Calculations on La₂ScTe₂S₂ [I4/mmm] with r²SCAN+rVV10 yield an energy above the convex hull of 86 meV atom⁻¹, an atomization energy per atom of 5.45 eV atom⁻¹, a D(E_F) of 0.56 per eV per atom, an unenhanced Sommerfeld coefficient γ of 9.24 mJ/(mol K²), a ρ_calc of 5.61 g/cc and an energy of formation including the spin-orbit interaction of -2.041 eV atom⁻¹.
Calculations on Rh₃Bi₂S₂ [R3̄m] with r2SCAN yield an energy above the convex hull of 56 meV atom⁻¹, an atomization energy per atom of 4.21 eV atom⁻¹, a D(E_F) of 0.47 per eV per atom, an unenhanced Sommerfeld coefficient γ of 7.70 mJ/(mol K²), a ρ_calc of 9.72 g/cc and an energy of formation including the spin-orbit interaction of -0.325 eV atom⁻¹.
Calculations on Cr₂Pt₉Ge [P4/mmm] with r2SCAN yield an energy above the convex hull of 40 meV atom⁻¹, an atomization energy per atom of 5.46 eV atom⁻¹, a D(E_F) of 1.05 per eV per atom, an unenhanced Sommerfeld coefficient γ of 29.8 mJ/(mol K²), a ρ_calc of 17.89 g/cc and an energy of formation including the spin-orbit interaction of -0.275 eV atom⁻¹.
With r2SCAN, we obtain for Fe6Ga [R-3m] an energy above the convex hull of 5 meV atom⁻¹, an atomization energy per atom of 4.48 eV atom⁻¹, a D(E_F) of 0.44 per eV per atom, an unenhanced Sommerfeld coefficient γ of 7.28 mJ/(mol K²) and a ρ_calc of 8.06 g/cc.
Calculations on CuZn₂Ga₈ [P4/mmm] with r2SCAN yield an energy above the convex hull of 123 meV atom⁻¹, an atomization energy per atom of 2.59 eV atom⁻¹, a D(E_F) of 0.34 per eV per atom, an unenhanced Sommerfeld coefficient γ of 8.8 mJ/(mol K²) and a ρ_calc of 6.81 g/cc.
With r2SCAN, we obtain for VNiIr₆ [Fmmm] an energy above the convex hull of 90 meV atom⁻¹, an atomization energy per atom of 6.70 eV atom⁻¹, a D(E_F) of 0.89 per eV per atom, an unenhanced Sommerfeld coefficient γ of 16.88 mJ/(mol K²), a ρ_calc of 19.24 g/cc and an energy of formation including the spin-orbit interaction of -0.199 eV atom⁻¹.
With r2SCAN, we obtain for MoNi₉Ga₂ [P4/mmm] an energy above the convex hull of 0.0 meV atom⁻¹, an atomization energy per atom of 4.64 eV atom⁻¹, a D(E_F) of 0.38 per eV per atom, an unenhanced Sommerfeld coefficient γ of 10.7 mJ/(mol K²) and a ρ_calc of 9.43 g/cc.
With r2SCAN, we obtain for Cu₂Ag₅Au₅ [C2/m] an energy above the convex hull of 51 meV atom⁻¹, an atomization energy per atom of 3.29 eV atom⁻¹, a D(E_F) of 0.24 per eV per atom, an unenhanced Sommerfeld coefficient γ of 6.8 mJ/(mol K²), a ρ_calc of 13.86 g/cc and an energy of formation including the spin-orbit interaction of -0.019 eV atom⁻¹.
Calculations on Sc₂MgRh₅B₂ [P4/mbm] with r2SCAN yield an energy above the convex hull of 0.0 meV atom⁻¹, an atomization energy per atom of 5.81 eV atom⁻¹, a D(E_F) of 0.39 per eV per atom, an unenhanced Sommerfeld coefficient γ of 9.3 mJ/(mol K²) and a ρ_calc of 8.06 g/cc.
Calculations on BaCa₃Pt [I4mm] with r²SCAN+rVV10 yield an energy above the convex hull of 39 meV atom⁻¹, an atomization energy per atom of 3.45 eV atom⁻¹, a D(E_F) of 0.42 per eV per atom, an unenhanced Sommerfeld coefficient γ of 4.95 mJ/(mol K²), a ρ_calc of 3.86 g/cc and an energy of formation including the spin-orbit interaction of -0.427 eV atom⁻¹.
With r2SCAN, we obtain for SrSeF [Immm] an energy above the convex hull of 111 meV atom⁻¹, an atomization energy per atom of 4.53 eV atom⁻¹, a D(E_F) of 0.07 per eV per atom, an unenhanced Sommerfeld coefficient γ of 0.51 mJ/(mol K²) and a ρ_calc of 4.64 g/cc.
With r2SCAN, we obtain for NiPd2Au [P4/mmm] an energy above the convex hull of 76 meV atom⁻¹, an atomization energy per atom of 4.06 eV atom⁻¹, a D(E_F) of 0.74 per eV per atom, an unenhanced Sommerfeld coefficient γ of 6.96 mJ/(mol K²), a ρ_calc of 13.24 g/cc and an energy of formation including the spin-orbit interaction of 0.003 eV atom⁻¹.
Calculations on Hf₂Co₅ZnB₂ [P4/mbm] with r2SCAN yield an energy above the convex hull of 0.0 meV atom⁻¹, an atomization energy per atom of 5.47 eV atom⁻¹, a D(E_F) of 0.22 per eV per atom, an unenhanced Sommerfeld coefficient γ of 5.2 mJ/(mol K²), a ρ_calc of 10.89 g/cc and an energy of formation including the spin-orbit interaction of -0.449 eV atom⁻¹.
Calculations on V₆FeRu [Pm3̄] with r2SCAN yield an energy above the convex hull of 40 meV atom⁻¹, an atomization energy per atom of 5.06 eV atom⁻¹, a D(E_F) of 0.93 per eV per atom, an unenhanced Sommerfeld coefficient γ of 17.44 mJ/(mol K²) and a ρ_calc of 7.39 g/cc.
Calculations on HfNiCu [Cmcm] with r2SCAN yield an energy above the convex hull of 0.0 meV atom⁻¹, an atomization energy per atom of 5.35 eV atom⁻¹, a D(E_F) of 0.46 per eV per atom, an unenhanced Sommerfeld coefficient γ of 3.27 mJ/(mol K²), a ρ_calc of 11.58 g/cc and an energy of formation including the spin-orbit interaction of -0.379 eV atom⁻¹.
With r2SCAN, we obtain for WFeCo [Imma] an energy above the convex hull of 254 meV atom⁻¹, an atomization energy per atom of 5.68 eV atom⁻¹, a D(E_F) of 1.11 per eV per atom, an unenhanced Sommerfeld coefficient γ of 7.86 mJ/(mol K²), a ρ_calc of 13.25 g/cc and an energy of formation including the spin-orbit interaction of 0.115 eV atom⁻¹.
With r2SCAN, we obtain for Ta₅Nb₄Pt [P4/mmm] an energy above the convex hull of 64 meV atom⁻¹, an atomization energy per atom of 7.26 eV atom⁻¹, a D(E_F) of 1.04 per eV per atom, an unenhanced Sommerfeld coefficient γ of 24.4 mJ/(mol K²), a ρ_calc of 13.8 g/cc and an energy of formation including the spin-orbit interaction of -0.146 eV atom⁻¹.
Calculations on Au4In3Si [Pmm2] with r2SCAN yield an energy above the convex hull of 106 meV atom⁻¹, an atomization energy per atom of 3.30 eV atom⁻¹, a D(E_F) of 0.28 per eV per atom, an unenhanced Sommerfeld coefficient γ of 5.28 mJ/(mol K²), a ρ_calc of 11.97 g/cc and an energy of formation including the spin-orbit interaction of -0.116 eV atom⁻¹.
With r2SCAN, we obtain for Ac₂Fe₂Ge₂C [C2/m] an energy above the convex hull of 34 meV atom⁻¹, an atomization energy per atom of 4.98 eV atom⁻¹, a D(E_F) of 0.12 per eV per atom, an unenhanced Sommerfeld coefficient γ of 1.96 mJ/(mol K²), a ρ_calc of 8.23 g/cc and an energy of formation including the spin-orbit interaction of -0.445 eV atom⁻¹.
Calculations on La4Pd2N [C2/m] with r2SCAN yield an energy above the convex hull of 40 meV atom⁻¹, an atomization energy per atom of 5.00 eV atom⁻¹, a D(E_F) of 0.68 per eV per atom, an unenhanced Sommerfeld coefficient γ of 11.27 mJ/(mol K²) and a ρ_calc of 7.35 g/cc.
With r2SCAN, we obtain for TaNi₂Al₅ [I4/mmm] an energy above the convex hull of 48 meV atom⁻¹, an atomization energy per atom of 4.90 eV atom⁻¹, a D(E_F) of 0.29 per eV per atom, an unenhanced Sommerfeld coefficient γ of 5.44 mJ/(mol K²), a ρ_calc of 6.55 g/cc and an energy of formation including the spin-orbit interaction of -0.496 eV atom⁻¹.
With r2SCAN, we obtain for Y3Au3Al8 [C2/m] an energy above the convex hull of 50 meV atom⁻¹, an atomization energy per atom of 4.30 eV atom⁻¹, a D(E_F) of 0.45 per eV per atom, an unenhanced Sommerfeld coefficient γ of 14.8 mJ/(mol K²), a ρ_calc of 6.70 g/cc and an energy of formation including the spin-orbit interaction of -0.649 eV atom⁻¹.
Calculations on Y₄TiRh₅ [P4/mmm] with r2SCAN yield an energy above the convex hull of 44 meV atom⁻¹, an atomization energy per atom of 5.65 eV atom⁻¹, a D(E_F) of 0.54 per eV per atom, an unenhanced Sommerfeld coefficient γ of 12.7 mJ/(mol K²) and a ρ_calc of 8.08 g/cc.
Calculations on Rb2Cd2SbP [P-6m2] with r²SCAN+rVV10 yield an energy above the convex hull of 60 meV atom⁻¹, an atomization energy per atom of 2.20 eV atom⁻¹, a D(E_F) of 0.02 per eV per atom, an unenhanced Sommerfeld coefficient γ of 0.30 mJ/(mol K²), a ρ_calc of 4.59 g/cc and an energy of formation including the spin-orbit interaction of -0.428 eV atom⁻¹.